{"formula": "tetragonal manganese aluminum boride (Mn2AlB2)", "sg": "P4/mbm", "xc": "DFT-r2SCAN", "net magnetic moment [μB per formula unit]": 0.00}
{"formula": "cubic Al4TiSc", "sg": "F-43m", "xc": "DFT-r2SCAN", "net magnetic moment [μB per formula unit]": 0.89}
{"formula": "orthorhombic InAgCa2", "sg": "Pmma", "xc": "DFT-r2SCAN", "net magnetic moment [μB per formula unit]": 0.00}
{"formula": "monoclinic WZrNiN4", "sg": "P2/c", "xc": "DFT-r2SCAN", "net magnetic moment [μB per formula unit]": 0.00}
{"formula": "Gd2Ti2O5Se2", "sg": "I4/mmm", "xc": "PBE+U", "net magnetic moment [μB per formula unit]": 0.00}
{"formula": "tetragonal BiIn8", "sg": "I4/mmm", "xc": "r²SCAN+rVV10", "net magnetic moment [μB per formula unit]": 0.00}
{"formula": "trigonal Zn2CuTmO4", "sg": "P-3m1", "xc": "DFT-r2SCAN", "remark": "4f moments left out", "net magnetic moment [μB per formula unit]": 0.00}
{"formula": "tetragonal magnesium imide (MgNH)", "sg": "P4/nmm", "xc": "r²SCAN+rVV10", "net magnetic moment [μB per formula unit]": 0.00}
{"formula": "triclinic cesium lead iodide (CsPbI3)", "sg": "P-1", "xc": "r²SCAN+rVV10", "net magnetic moment [μB per formula unit]": 0.00}
{"formula": "Mn3Pd4In", "sg": "I4/mmm", "xc": "DFT (LDA)", "remark": "not the ground state", "net magnetic moment [μB per formula unit]": 12.46}
{"formula": "YCdO2Cl", "sg": "P2/m", "xc": "r²SCAN+U", "net magnetic moment [μB per formula unit]": 0.00}
{"formula": "Na2C2O4", "sg": "Fddd", "xc": "DFT-r2SCAN", "net magnetic moment [μB per formula unit]": 0.00}